Crystal; Space group; Case; Method; Remark; Result
AgZn₂GaO₄; I-42m; electrons; HSE06+SOC; -; "Seebeck coefficient at room temperature and a carrier concentration of 1e+18 cm⁻³ -316 uV/K; Seebeck coefficient at room temperature and a carrier concentration of 1e+19 cm⁻³ -138 uV/K; Seebeck coefficient at room temperature and a carrier concentration of 1e+20 cm⁻³ -37 uV/K"
Cu₂HfS₃; P2₁/m; electrons; HSE06+SOC; -; "Seebeck coefficient at room temperature and a carrier concentration of 1e+18 cm⁻³ -609 uV/K; Seebeck coefficient at room temperature and a carrier concentration of 1e+19 cm⁻³ -411 uV/K; Seebeck coefficient at room temperature and a carrier concentration of 1e+20 cm⁻³ -220 uV/K; Seebeck coefficient at room temperature and a carrier concentration of 1e+21 cm⁻³ -35 uV/K"
ZrSnTe₄; Cmc2₁; electrons; r2SCAN+SOC; The undoped crystal's own electrons and holes change the coefficient by 10 μV/K or more up to 10¹⁹ per cm³ at 600 K and up to 10²⁰ at 900 K, and the second set's often at heavier doping and lower temperature too. Those values, of which some even have their sign reversed, hang on the gap, and on giving electrons and holes the same relaxation time. r2SCAN usually makes a gap too narrow. HSE06 gives these bands a gap of 0.50 eV; "Seebeck coefficient at room temperature and a carrier concentration of 1e+18 cm⁻³ -471 uV/K; Seebeck coefficient at room temperature and a carrier concentration of 1e+19 cm⁻³ -284 uV/K; Seebeck coefficient at room temperature and a carrier concentration of 1e+20 cm⁻³ -126 uV/K; Seebeck coefficient at room temperature and a carrier concentration of 1e+21 cm⁻³ -29 uV/K"
Ba2V2O7; C2/m; holes; r2SCAN+SOC; -; "Seebeck coefficient at room temperature and a carrier concentration of 1e+18 cm⁻³ 699 uV/K; Seebeck coefficient at room temperature and a carrier concentration of 1e+19 cm⁻³ 501 uV/K; Seebeck coefficient at room temperature and a carrier concentration of 1e+20 cm⁻³ 307 uV/K; Seebeck coefficient at room temperature and a carrier concentration of 1e+21 cm⁻³ 135 uV/K"
Mg₃Ta₂O₈; C2/c; holes; r2SCAN+SOC; -; "Seebeck coefficient at room temperature and a carrier concentration of 1e+18 cm⁻³ 731 uV/K; Seebeck coefficient at room temperature and a carrier concentration of 1e+19 cm⁻³ 533 uV/K; Seebeck coefficient at room temperature and a carrier concentration of 1e+20 cm⁻³ 336 uV/K; Seebeck coefficient at room temperature and a carrier concentration of 1e+21 cm⁻³ 153 uV/K"
CaLa₂PdO₆; P2₁/c; electrons; HSE06+SOC; -; "Seebeck coefficient at room temperature and a carrier concentration of 1e+18 cm⁻³ -689 uV/K; Seebeck coefficient at room temperature and a carrier concentration of 1e+19 cm⁻³ -491 uV/K; Seebeck coefficient at room temperature and a carrier concentration of 1e+20 cm⁻³ -298 uV/K; Seebeck coefficient at room temperature and a carrier concentration of 1e+21 cm⁻³ -130 uV/K"
Cd₅Te₄S; R3m; electrons; r2SCAN+SOC; The undoped crystal's own electrons and holes change the coefficient by 10 μV/K or more up to 10¹⁸ per cm³ at 900 K, and the second set's often at heavier doping and lower temperature too. Those values hang on the gap, and on giving electrons and holes the same relaxation time. r2SCAN usually makes a gap too narrow. HSE06 gives these bands a gap of 0.84 eV; "Seebeck coefficient at room temperature and a carrier concentration of 1e+18 cm⁻³ -219 uV/K; Seebeck coefficient at room temperature and a carrier concentration of 1e+19 cm⁻³ -79 uV/K; Seebeck coefficient at room temperature and a carrier concentration of 1e+20 cm⁻³ -23 uV/K"
BaMg₂Si₂; I4/mmm; holes; HSE06+SOC; -; "Seebeck coefficient at room temperature and a carrier concentration of 1e+18 cm⁻³ 5 uV/K; Seebeck coefficient at room temperature and a carrier concentration of 1e+19 cm⁻³ 5 uV/K; Seebeck coefficient at room temperature and a carrier concentration of 1e+20 cm⁻³ 6 uV/K; Seebeck coefficient at room temperature and a carrier concentration of 1e+21 cm⁻³ 11 uV/K"
Ta2FePtSn2; I-42d; electrons; HSE06+SOC; -; "Seebeck coefficient at room temperature and a carrier concentration of 1e+18 cm⁻³ -483 uV/K; Seebeck coefficient at room temperature and a carrier concentration of 1e+19 cm⁻³ -289 uV/K; Seebeck coefficient at room temperature and a carrier concentration of 1e+20 cm⁻³ -122 uV/K; Seebeck coefficient at room temperature and a carrier concentration of 1e+21 cm⁻³ -45 uV/K"
Y₄N₂SeS₂; C2/m; holes; HSE06+SOC; -; "Seebeck coefficient at room temperature and a carrier concentration of 1e+18 cm⁻³ 481 uV/K; Seebeck coefficient at room temperature and a carrier concentration of 1e+19 cm⁻³ 286 uV/K; Seebeck coefficient at room temperature and a carrier concentration of 1e+20 cm⁻³ 119 uV/K; Seebeck coefficient at room temperature and a carrier concentration of 1e+21 cm⁻³ 27 uV/K"
BeZnSn2As4; I-4; electrons; HSE06+SOC; -; "Seebeck coefficient at room temperature and a carrier concentration of 1e+18 cm⁻³ -295 uV/K; Seebeck coefficient at room temperature and a carrier concentration of 1e+19 cm⁻³ -164 uV/K; Seebeck coefficient at room temperature and a carrier concentration of 1e+20 cm⁻³ -70 uV/K; Seebeck coefficient at room temperature and a carrier concentration of 1e+21 cm⁻³ -45 uV/K"
Y₃In₃HfSe₈; R-3m; holes; HSE06+SOC; -; "Seebeck coefficient at room temperature and a carrier concentration of 1e+18 cm⁻³ 323 uV/K; Seebeck coefficient at room temperature and a carrier concentration of 1e+19 cm⁻³ 144 uV/K; Seebeck coefficient at room temperature and a carrier concentration of 1e+20 cm⁻³ 40 uV/K"
pyrochlore silver metaantimonate; -; holes; HSE06+SOC; The holes are so heavy that they may hop rather than move in bands, which the calculation assumes; "Seebeck coefficient at room temperature and a carrier concentration of 1e+18 cm⁻³ 775 uV/K; Seebeck coefficient at room temperature and a carrier concentration of 1e+19 cm⁻³ 577 uV/K; Seebeck coefficient at room temperature and a carrier concentration of 1e+20 cm⁻³ 384 uV/K; Seebeck coefficient at room temperature and a carrier concentration of 1e+21 cm⁻³ 219 uV/K"
Ag₂HgGeS₄; I-42m; electrons; HSE06+SOC; -; "Seebeck coefficient at room temperature and a carrier concentration of 1e+18 cm⁻³ -260 uV/K; Seebeck coefficient at room temperature and a carrier concentration of 1e+19 cm⁻³ -98 uV/K; Seebeck coefficient at room temperature and a carrier concentration of 1e+20 cm⁻³ -27 uV/K"
La₆ZnGe₂S₁₄; P3; electrons; HSE06+SOC; -; "Seebeck coefficient at room temperature and a carrier concentration of 1e+18 cm⁻³ -526 uV/K; Seebeck coefficient at room temperature and a carrier concentration of 1e+19 cm⁻³ -330 uV/K; Seebeck coefficient at room temperature and a carrier concentration of 1e+20 cm⁻³ -148 uV/K"
thallous oxide (Tl₂O); R-3m; holes; HSE06+SOC; -; "Seebeck coefficient at room temperature and a carrier concentration of 1e+18 cm⁻³ 580 uV/K; Seebeck coefficient at room temperature and a carrier concentration of 1e+19 cm⁻³ 382 uV/K; Seebeck coefficient at room temperature and a carrier concentration of 1e+20 cm⁻³ 190 uV/K; Seebeck coefficient at room temperature and a carrier concentration of 1e+21 cm⁻³ 55 uV/K"
strontium niobium oxynitride (SrNbO₂N); Ima2; holes; r2SCAN+SOC; The undoped crystal's own electrons and holes change the coefficient by 10 μV/K or more up to 10¹⁹ per cm³ at 900 K, and the second set's often at heavier doping and lower temperature too. Those values hang on the gap, and on giving electrons and holes the same relaxation time. r2SCAN usually makes a gap too narrow. HSE06 gives these bands a gap of 1.37 eV; "Seebeck coefficient at room temperature and a carrier concentration of 1e+18 cm⁻³ 583 uV/K; Seebeck coefficient at room temperature and a carrier concentration of 1e+19 cm⁻³ 385 uV/K; Seebeck coefficient at room temperature and a carrier concentration of 1e+20 cm⁻³ 193 uV/K; Seebeck coefficient at room temperature and a carrier concentration of 1e+21 cm⁻³ 40 uV/K"
MgHgTe2; Pmn21; electrons; HSE06+SOC; -; "Seebeck coefficient at room temperature and a carrier concentration of 1e+18 cm⁻³ -219 uV/K; Seebeck coefficient at room temperature and a carrier concentration of 1e+19 cm⁻³ -75 uV/K; Seebeck coefficient at room temperature and a carrier concentration of 1e+20 cm⁻³ -22 uV/K"
Ba₄ZrO₆; R-3c; electrons; r2SCAN+SOC; The electrons are so heavy that they may hop rather than move in bands, which the calculation assumes; "Seebeck coefficient at room temperature and a carrier concentration of 1e+18 cm⁻³ -753 uV/K; Seebeck coefficient at room temperature and a carrier concentration of 1e+19 cm⁻³ -554 uV/K; Seebeck coefficient at room temperature and a carrier concentration of 1e+20 cm⁻³ -356 uV/K; Seebeck coefficient at room temperature and a carrier concentration of 1e+21 cm⁻³ -152 uV/K"
MgB₂C₂; Cmce; holes; r2SCAN+SOC; The undoped crystal's own electrons and holes change the coefficient by 10 μV/K or more up to 10¹⁸ per cm³ at 900 K, and the second set's often at heavier doping and lower temperature too. Those values hang on the gap, and on giving electrons and holes the same relaxation time. r2SCAN usually makes a gap too narrow. HSE06 gives these bands a gap of 1.85 eV; "Seebeck coefficient at room temperature and a carrier concentration of 1e+18 cm⁻³ 582 uV/K; Seebeck coefficient at room temperature and a carrier concentration of 1e+19 cm⁻³ 386 uV/K; Seebeck coefficient at room temperature and a carrier concentration of 1e+20 cm⁻³ 202 uV/K; Seebeck coefficient at room temperature and a carrier concentration of 1e+21 cm⁻³ 73 uV/K"
α-neodymium metaborate; -; holes; HSE06; -; "Seebeck coefficient at room temperature and a carrier concentration of 1e+18 cm⁻³ 656 uV/K; Seebeck coefficient at room temperature and a carrier concentration of 1e+19 cm⁻³ 458 uV/K; Seebeck coefficient at room temperature and a carrier concentration of 1e+20 cm⁻³ 264 uV/K; Seebeck coefficient at room temperature and a carrier concentration of 1e+21 cm⁻³ 102 uV/K"
sodium hexathiohypodiphosphate (Na₄P₂S₆); C2/m; holes; r2SCAN+SOC; -; "Seebeck coefficient at room temperature and a carrier concentration of 1e+18 cm⁻³ 624 uV/K; Seebeck coefficient at room temperature and a carrier concentration of 1e+19 cm⁻³ 426 uV/K; Seebeck coefficient at room temperature and a carrier concentration of 1e+20 cm⁻³ 234 uV/K; Seebeck coefficient at room temperature and a carrier concentration of 1e+21 cm⁻³ 75 uV/K"
Bi₃NbO₇; C222₁; electrons; HSE06+SOC; -; "Seebeck coefficient at room temperature and a carrier concentration of 1e+18 cm⁻³ -472 uV/K; Seebeck coefficient at room temperature and a carrier concentration of 1e+19 cm⁻³ -282 uV/K; Seebeck coefficient at room temperature and a carrier concentration of 1e+20 cm⁻³ -145 uV/K; Seebeck coefficient at room temperature and a carrier concentration of 1e+21 cm⁻³ -70 uV/K"
Ca2(BO3)Cl; P21/c; electrons; r2SCAN+SOC; -; "Seebeck coefficient at room temperature and a carrier concentration of 1e+18 cm⁻³ -404 uV/K; Seebeck coefficient at room temperature and a carrier concentration of 1e+19 cm⁻³ -214 uV/K; Seebeck coefficient at room temperature and a carrier concentration of 1e+20 cm⁻³ -71 uV/K; Seebeck coefficient at room temperature and a carrier concentration of 1e+21 cm⁻³ -37 uV/K"
Pb₇SnTe₈; Fm-3m; electrons; r2SCAN+SOC; The undoped crystal's own electrons and holes change the coefficient by 10 μV/K or more up to 10¹⁸ per cm³ at 300 K, up to 10¹⁹ at 600 K and up to 10¹⁹ at 900 K, and the second set's often at heavier doping and lower temperature too. Those values hang on the overlap, and on giving electrons and holes the same relaxation time. r2SCAN can close a real gap. HSE06 gives these bands no gap; "Seebeck coefficient at room temperature and a carrier concentration of 1e+18 cm⁻³ -84 uV/K; Seebeck coefficient at room temperature and a carrier concentration of 1e+19 cm⁻³ -102 uV/K; Seebeck coefficient at room temperature and a carrier concentration of 1e+20 cm⁻³ -42 uV/K"
AlRhF₆; R-3; holes; r2SCAN+SOC; The holes are so heavy that they may hop rather than move in bands, which the calculation assumes; "Seebeck coefficient at room temperature and a carrier concentration of 1e+18 cm⁻³ 853 uV/K; Seebeck coefficient at room temperature and a carrier concentration of 1e+19 cm⁻³ 654 uV/K; Seebeck coefficient at room temperature and a carrier concentration of 1e+20 cm⁻³ 456 uV/K; Seebeck coefficient at room temperature and a carrier concentration of 1e+21 cm⁻³ 255 uV/K"
Ca12Al14O33; I-4; holes; r2SCAN+SOC; The holes are so heavy that they may hop rather than move in bands, which the calculation assumes; "Seebeck coefficient at room temperature and a carrier concentration of 1e+18 cm⁻³ 727 uV/K; Seebeck coefficient at room temperature and a carrier concentration of 1e+19 cm⁻³ 528 uV/K; Seebeck coefficient at room temperature and a carrier concentration of 1e+20 cm⁻³ 328 uV/K"
Bi₂Sn₂Se₅; P-3m1; electrons; HSE06+SOC; -; "Seebeck coefficient at room temperature and a carrier concentration of 1e+18 cm⁻³ -148 uV/K; Seebeck coefficient at room temperature and a carrier concentration of 1e+19 cm⁻³ -132 uV/K; Seebeck coefficient at room temperature and a carrier concentration of 1e+20 cm⁻³ -65 uV/K"
trisodium bismuthide (Na₃Bi); Fm-3m; electrons; r2SCAN+SOC; The undoped crystal's own electrons and holes change the coefficient by 10 μV/K or more up to 10¹⁸ per cm³ at 300 K, up to 10¹⁸ at 600 K and up to 10¹⁹ at 900 K, and the second set's often at heavier doping and lower temperature too. Those values hang on the gap, and on giving electrons and holes the same relaxation time. r2SCAN can close a real gap. HSE06 gives these bands no gap; "Seebeck coefficient at room temperature and a carrier concentration of 1e+18 cm⁻³ -78 uV/K; Seebeck coefficient at room temperature and a carrier concentration of 1e+19 cm⁻³ -46 uV/K"
DySI; Pmmn; holes; HSE06; -; "Seebeck coefficient at room temperature and a carrier concentration of 1e+18 cm⁻³ 576 uV/K; Seebeck coefficient at room temperature and a carrier concentration of 1e+19 cm⁻³ 378 uV/K; Seebeck coefficient at room temperature and a carrier concentration of 1e+20 cm⁻³ 192 uV/K; Seebeck coefficient at room temperature and a carrier concentration of 1e+21 cm⁻³ 56 uV/K"
TlLuTe₂; R-3m; holes; HSE06+SOC; -; "Seebeck coefficient at room temperature and a carrier concentration of 1e+18 cm⁻³ 276 uV/K; Seebeck coefficient at room temperature and a carrier concentration of 1e+19 cm⁻³ 109 uV/K; Seebeck coefficient at room temperature and a carrier concentration of 1e+20 cm⁻³ 31 uV/K"
thortveitite (Sc2Si2O7); C2/m; electrons; HSE06+SOC; -; "Seebeck coefficient at room temperature and a carrier concentration of 1e+18 cm⁻³ -573 uV/K; Seebeck coefficient at room temperature and a carrier concentration of 1e+19 cm⁻³ -376 uV/K; Seebeck coefficient at room temperature and a carrier concentration of 1e+20 cm⁻³ -189 uV/K; Seebeck coefficient at room temperature and a carrier concentration of 1e+21 cm⁻³ -58 uV/K"